Cd3SnS2Se2 (Pmm2, No. 25), keeping the Pb3SnS2Se2 lattice by HSE06 → DOS within ~0.2 eV of EF 0.029 states/eV per atom
CSi7 (R3, No. 146) by HSE06 (remark: doubtful: the cells may differ in a second way, such as a distortion that only some of them made, so their differences needn't come from the stated change) → DOS within ~0.2 eV of EF 0.096 states/eV per atom
ZrHfMo (I4mm, No. 107) by LDA → DOS within ~0.2 eV of EF 1.546 states/eV per atom, mean carrier speed at the Fermi energy 2.935 10⁵ m/s
Ag4Pt2GaGe (P-6m2, No. 187), keeping the Mg4Pt2GaGe lattice by BLYP → DOS within ~0.2 eV of EF 0.413 states/eV per atom
CaAg2In (Fm-3m) by PBEsol → DOS within ~0.2 eV of EF 0.427 states/eV per atom, mean carrier speed at the Fermi energy 8.046 10⁵ m/s, Drude plasma energy ħω_p averaged over directions 6.345 eV, orientationally averaged ρλ figure of merit 11.12 10⁻¹⁶ Ω m²
D022-TiGa3 (I4/mmm, No. 139) by LDA → DOS within ~0.2 eV of EF 0.346 states/eV per atom, mean carrier speed at the Fermi energy 5.644 10⁵ m/s
Zr5Ta (P-62m, No. 189), keeping the Ti5Ta lattice by WC → DOS within ~0.2 eV of EF 1.168 states/eV per atom
LaY2RhPd2Sn3 (Amm2, No. 38) by LDA → DOS within ~0.2 eV of EF 0.493 states/eV per atom
CdSnPAs (R3m, No. 160) by LDA → DOS within ~0.2 eV of EF 0.114 states/eV per atom
Fe2CoNi4 (Imm2), on the lattice of Fe2PtNi4 by r2SCAN → DOS within ~0.2 eV of EF 0.903 states/eV per atom, spin polarization ratio near the Fermi energy -66.55 %, max. atomic spin moment ms 3.131 μ_B
MnPd3Co3Pt (P4mm, No. 99), keeping the MnFe3Co3Pt lattice by PBEsol → DOS within ~0.2 eV of EF 1.077 states/eV per atom, spin polarization ratio near the Fermi energy -20.48 %, max. atomic spin moment ms 3.051 μ_B
AuMg5 (P-62m) by HISS+SOC → DOS within ~0.2 eV of EF 0.209 states/eV per atom
Sc2Pd3ZnSi4 (P-4m2, No. 115), keeping the Y2Pd3ZnSi4 lattice by r2SCAN → DOS within ~0.2 eV of EF 0.328 states/eV per atom
Ti2Fe2In (P4/mbm) by PBEsol → DOS within ~0.2 eV of EF 0.890 states/eV per atom, spin polarization ratio near the Fermi energy -17.41 %, max. atomic spin moment ms 1.522 μ_B, MAE per atom (> 0 for easy axis) 0.084 meV per atom, magnetocrystalline anisotropy energy per unit volume (positive values favor an easy axis) 0.924 MJ/m³, element-resolved orbital moment for the most magnetic element 0.052 μ_B
V3NbCo2 (P4/mmm, No. 123) by SCAN+rVV10 → DOS within ~0.2 eV of EF 0.935 states/eV per atom, spin polarization ratio near the Fermi energy 28.46 %, max. atomic spin moment ms 1.444 μ_B
MoNi (P4/nmm, No. 129) by HSE06 → DOS within ~0.2 eV of EF 0.783 states/eV per atom, mean carrier speed at the Fermi energy 2.630 10⁵ m/s
LaNb2Si2C (P4/mmm, No. 123) by vdW-DF2 → DOS within ~0.2 eV of EF 0.616 states/eV per atom
Bi2O2Te (I4/mmm, No. 139), +0.8% biaxial strain parallel to (100) by r2SCAN → DOS within ~0.2 eV of EF 0.029 states/eV per atom, elastic strain energy 0.907 meV per atom, average in-plane normal stress (+ tensile, − compressive) 1.024 GPa
HfSeTe (C2, No. 5) by r2SCAN+D3(BJ) → DOS within ~0.2 eV of EF 0.090 states/eV per atom
NiS2 (P63mc, No. 186) by rVV10 → DOS within ~0.2 eV of EF 0.386 states/eV per atom, G_Hill 22.95 GPa, VRH Young's modulus 60.66 GPa, elastic modulus C11 165.7 GPa, elastic modulus C12 63.67 GPa, elastic modulus C13 26.97 GPa
ZrGa2Al (I-4m2, No. 119) by SCAN → DOS within ~0.2 eV of EF 0.272 states/eV per atom, mean carrier speed at the Fermi energy 7.579 10⁵ m/s
TiCuB (P-3m1, No. 164), +3% biaxial strain parallel to (0001) by SCAN (remark: doubtful: the average over energy may be far from the value at the Fermi level itself, and can even change the other way) → DOS within ~0.2 eV of EF 0.392 states/eV per atom
Sr2Ni2Ru2Si3Ge (C2), +0.75% biaxial strain in the (001) plane by r2SCAN → DOS within ~0.2 eV of EF 0.352 states/eV per atom, elastic strain energy 1.170 meV per atom, average in-plane normal stress (+ tensile, − compressive) 1.335 GPa
PtAu3 (P-6m2) by LDA → DOS within ~0.2 eV of EF 0.384 states/eV per atom, mean carrier speed at the Fermi energy 8.887 10⁵ m/s